[PBE+D3(BJ)+SOC] zincblende cadmium(II) telluride (space group F4̄3m), -1.2% isotropic strain within the (001) plane: electron effective mass = 0.05 electron masses; vs expt.: unstrained CdTe (F-43m): electron mass 0.11 m_e (density-of-states)
[PBEsol] wurtzite aluminium nitride (space group P6₃mc), pressure: 4.5 GPa: electron effective mass = 0.31 electron masses